DFT results

orthorhombic Zr2BAs (space group Cmcm) / HSE06 / bulk modulus K: 133 GPa
monoclinic calcium iron iridium carbide CaFeIrC2 (space group Cm) / r2SCAN / bulk modulus K: 104 GPa
tetragonal Y2Zn3Ga4Al intermetallic (space group P-4m2) / r2SCAN / bulk modulus K: 86 GPa
hexagonal titanium tin arsenide Ti6Sn2As (space group P-62m) / r2SCAN / bulk modulus K: 126 GPa
orthorhombic Co3Ni intermetallic (space group Pmmn) / EAM (force field) / bulk modulus K: 182 GPa
CuIn3P2S2 (space group P-4m2) / r2SCAN / bulk modulus K: 70 GPa
L12 trinickel silicide / r2SCAN / bulk modulus K: 241 GPa
SrLaAg3 (space group Cmcm) / r2SCAN / bulk modulus K: 45 GPa
rhombohedral gallium vanadium sulfide Ga2V4S7 (space group R3m) / r2SCAN / bulk modulus K: 38 GPa
tetragonal YPtIn6 intermetallic (space group P4/mmm) / r2SCAN / bulk modulus K: 69 GPa
tetragonal ScRh5Ga4 intermetallic (space group P4/mmm) / r2SCAN / bulk modulus K: 195 GPa
Ba2RuCuN (space group P4/mmm) / MACE-MPA-0 (machine-learned potential) / bulk modulus K: 38 GPa
BaLa2In6 (space group P6/mmm) / r2SCAN / bulk modulus K: 46 GPa
orthorhombic BaAg2In10 intermetallic (space group Fmmm) / r2SCAN / bulk modulus K: 43 GPa
Ca2AgSn2 (space group C2/m) / r2SCAN / bulk modulus K: 49 GPa
rhombohedral SrAu6Al intermetallic (space group R-3m) / r2SCAN / bulk modulus K: 92 GPa